DFT results

LiNO₂·H₂O (space group P2₁/c)
functional: r2SCAN+rVV10
bandgap pressure coefficient α_P: 18.2 meV/GPa
computed volumetric deformation potential of the energy gap: -0.37 eV
computed logarithmic volume derivative of the minimum direct bandgap: -0.80 eV
K: 20.1 GPa